At the r²SCAN level, Hf₄VRu in P4/mmm (remark: not the ground state) shows a volume of the conventional unit cell of 114.9 Å³, a number of atoms in the cell of 6 and a volume per atom of 19.15 Å³. At the MACE-MPA-0 (machine-learned potential) level, ScYN₂ in P3m1 (remark: doubtful) shows a volume of the conventional unit cell (4 atoms) of 61.75 Å³. According to HSE, Ni₂ZrSn in Fm3̄m has a volume of the conventional unit cell of 244.6 Å³ and a number of atoms in the cell of 16. According to r²SCAN, CoRh₂Zn in P4/mmm has a volume of the conventional unit cell (4 atoms) of 52.68 Å³. At the GGA-PBEsol level, MgCdHg₂S₄ in Cm shows a volume of the conventional unit cell of 391.1 Å³, a number of formula units Z of 2 and a volume per atom of 24.45 Å³. According to DFT-LDA, cubic perovskite SrNbO3 in Pm-3m has a volume of the conventional unit cell (5 atoms) of 63.65 Å³. At the r2SCAN+U level, Rh₂W₃O₁₂ in R3̄ shows a volume of the conventional unit cell (hexagonal axes) of 1745 Å³, a number of atoms in the cell of 102 and a volume per atom of 17.11 Å³. At the r2SCAN+rVV10 level, Cd3BeTe4 in P-43m shows a volume of the conventional unit cell (Z = 1) of 249.3 Å³. At the r2SCAN+rVV10 level, Ca₃SnSe₄ in Pm3̄m shows a volume of the conventional unit cell of 208.6 Å³ and a number of formula units Z of 1. At the HSE level, CaPb₂SnTe₃S in Pm shows a volume of the conventional unit cell of 256.6 Å³ and a number of formula units Z of 1. At the DFT-LDA level, boron antimonide (BSb) in P6₃/mmc shows a volume of the conventional unit cell (4 atoms) of 88.64 Å³. According to rVV10, NaCl-type hafnium monocarbide has a volume of the conventional unit cell of 102.4 Å³ and a number of atoms in the cell of 8. At the r²SCAN level, CuPdPtSe₄ in Imma shows a volume of the conventional unit cell of 574.0 Å³ and a number of formula units Z of 4. According to BEEF-vdW, ZnBi₂Te in R3m has a volume of the conventional unit cell (hexagonal axes) of 440.9 Å³ and a number of atoms in the cell of 12. At the r2SCAN+U level, barium nickel tantalate (Ba₃NiTa₂O₉) in P3̄m1 shows a volume of the conventional unit cell of 204.0 Å³, a number of formula units Z of 1 and a volume per atom of 13.60 Å³. According to r²SCAN, Cs₂SnCl₂I₄ in I4/mmm has a volume of the conventional unit cell (Z = 2) of 758.1 Å³.